Calculated properties

formula	space group	case	method	remark	result
BeAl2SiN4	I-42m, #121	titanium on the aluminum site	DD-RSH-CAM	further charges may be stable	(1+/0) level relative to the valence band maximum 3.89 eV
MgMnZn4	F-43m, #216	-	DFT (r2SCAN)	-	atomic volume 15 Å³/atom
KLuPo2	P63/mmc, #194	-	hybrid DFT (HSE06)	-	theoretical energy band gap 1.8 eV
W2Ir3Zn	P4/mmm	-	DFT (r2SCAN)	-	elastic stiffness C11 599 GPa; elastic stiffness C12 123 GPa; elastic stiffness C13 207 GPa; elastic stiffness C33 414 GPa; elastic stiffness C44 186 GPa; elastic stiffness C66 114 GPa
BaCu4Ga4	I4/m	-	DFT (r2SCAN)	-	Fermi-level DOS projected onto Ba 5d orbitals (per eV per Ba atom) 0.47; Fermi-level DOS projected onto Cu 3d orbitals (per eV per Cu atom) 0.039; Fermi-level DOS projected onto Ga 4s orbitals (per eV per Ga atom) 0.033; Fermi-level DOS projected onto Ga 4p orbitals (per eV per Ga atom) 0.14
KPt2Se3	R-3m, #166	-	r2SCAN+rVV10	-	incompressibility 35 GPa
Cu3AsS4	I-42m	-	DFT (r2SCAN)	-	absorption cross section per unit volume of a small sphere in water from 400 to 700 nm 8.9 μm²/μm³; absorption cross section per unit volume of a small sphere in water from 700 to 1350 nm 6.5 μm²/μm³
K2CdTl3	Cm, #8	-	DFT (r2SCAN)	-	principal component of the electric field gradient at the cadmium site 4.84 ×10²¹ V/m²; Cd quadrupolar asymmetry parameter ηQ 0.01
ZrTi3Si2Ge2	Pm, #6	-	SevenNet-0 (machine-learned potential)	-	lowest zone-center optical phonon frequency (negative if imaginary) 102.2 cm^-1
Sc(TeO3)F	Pnna, #52	antisite fluorine on the oxygen sublattice, crystallographic site 8e, x/a = 0.06, y/b = 0.55, z/c = 0.59	r2SCAN with HSE06 band edges	-	zero-phonon energy for hole capture at a centre of charge 0 3.11 eV; reorganization energy for hole capture by the q = 0 defect 1.66 eV; ⟨ħω⟩ (h⁺ capture, initial q = 0) 50 meV; Huang–Rhys factor S (lower bound, hole capture, q = 0) 32.9; classical hole capture barrier (q = 0) 0.32 eV; PL peak position for radiative hole capture by the 0 charge state 1.45 eV
A-type yttrium sesquioxide	P-3m1, #164	sodium on the yttrium site, sublattice concentration 1/18	DFT-PBEsol	-	substitution energy E_sub 8.7 eV
HfNbSe3Te	P3m1	-	r2SCAN+rVV10	-	atomic volume 25 Å³/atom
Co13Sn3	Pm-3m, #221	-	OFR2	-	theoretical energy band gap 0.0 eV
Ti4NbRu	C2/m, #12	-	DFT (r2SCAN)	-	modulus of hydrostatic compression 152 GPa
KSbSiS4	P21/c, #14	-	r2SCAN+rVV10	-	magnitude of e²qQ/h at the Sb site 194 MHz; Sb NQR frequency ν_NQR (highest line) 58.1 MHz; principal component of the electric field gradient at the silicon site -2.02 ×10²¹ V/m²; Si quadrupolar asymmetry parameter ηQ 0.69
LaRu2Al2B	P4/mmm	Al and B on each other's sites, charge: 0	DFT (r2SCAN)	-	swap energy ΔE_swap for two nearby atoms 2.66 eV
BaYAuTeSe2	Cmcm, #63	electrons as charge carriers	r2SCAN + spin-orbit coupling	The undoped crystal's own electrons and holes change the coefficient by 10 μV/K or more up to 10¹⁸ per cm³ at 900 K, and the second set's often at heavier doping and lower temperature too. Those values hang on the gap, and on giving electrons and holes the same relaxation time. r2SCAN usually makes a gap too narrow. HSE06 gives these bands a gap of 1.43 eV	thermopower at 300 K for a doping level of 1e+18 cm⁻³ -530 uV/K; thermopower at 300 K for a doping level of 1e+19 cm⁻³ -333 uV/K; thermopower at 300 K for a doping level of 1e+20 cm⁻³ -150 uV/K; thermopower at 300 K for a doping level of 1e+21 cm⁻³ -33 uV/K
La6PtS5	C2/m	-	r2SCAN+rVV10	-	L* (CIELAB colour) 58; CIELAB a* 31; CIE 1976 b* coordinate 20; CIELAB chroma 37
MoTeSe	P63mc, #186	-	DD-r2SCANH with spin-orbit coupling	-	theoretical energy band gap 1.1 eV
TaNbCu2Al2	Amm2, #38	-	DFT (r2SCAN)	-	incompressibility 177 GPa
Hf2FePtSb2	I-42d, #122	+2.4% (001) biaxial strain, out-of-plane dimension fixed	hybrid DFT (HSE06)	-	theoretical energy band gap 1.5 eV
PaTcIn	C2/m, #12	-	DFT (r2SCAN)	-	Fermi-level DOS projected onto Pa 6d orbitals (per eV per Pa atom) 0.32; Fermi-level DOS projected onto Pa 5f orbitals (per eV per Pa atom) 0.67; Fermi-level DOS projected onto Tc 4d orbitals (per eV per Tc atom) 0.36; Fermi-level DOS projected onto In 5s orbitals (per eV per In atom) 0.046; Fermi-level DOS projected onto In 5p orbitals (per eV per In atom) 0.18
Hf4TiZn3	P4/mmm, #123	-	DFT (r2SCAN)	-	average QTAIM atomic volume of Hf 18.6 Å³; average QTAIM atomic volume of Ti 14.8 Å³; average QTAIM atomic volume of Zn 19.2 Å³
(110) HfPdZn2 surface	F-43m, #216	film 4.4 angstroms in thickness	DFT (r2SCAN)	-	WF 4.3 eV